Simulation summary

r2SCAN+rVV10 run on TaSe2/1L MoS2 junction finished: unrelaxed work of separation = 0.301 J/m², spacing = 3.37 Å, work function of the contact = 5.62 eV, change of vacuum level on adding the sheet = -0.0662 eV
r2SCAN+rVV10 run on IrO2(110)/1L ZrNCl junction finished: unrelaxed work of separation = 0.348 J/m², spacing = 2.313 Å, work function of the contact = 5.990 eV, change of vacuum level on adding the sheet = -0.225 eV
r2SCAN+rVV10 run on Sc(0001)/1L MoSe2 junction finished: unrelaxed work of separation = 2.352 J/m², spacing = 1.971 Å, work function of the contact = 3.677 eV, change of vacuum level on adding the sheet = 0.671 eV
r2SCAN+rVV10 run on graphite/1L MoTe2 junction finished: unrelaxed work of separation = 0.319 J/m², spacing = 3.68 Å, work function of the contact = 4.30 eV, change of vacuum level on adding the sheet = 0.284 eV